Computed values

Task: estimate the DFT-r2SCAN result for moganite (SiO2).
Answer: min. optical phonon freq. 63 cm^-1 and Reststrahlen band width (Re ε < 0) within 770–1250 cm⁻¹ 108 cm^-1

Task: estimate the r2SCAN+rVV10 result for calcium-ferrite-type CaGa2O4 (Pnma).
Answer: min. optical phonon freq. 100 cm^-1, maximum zone-center phonon frequency with LO-TO splitting 683 cm^-1, total width Δω of the hyperbolic spectral ranges 173 cm^-1 and lowest IR-active phonon frequency 130 cm^-1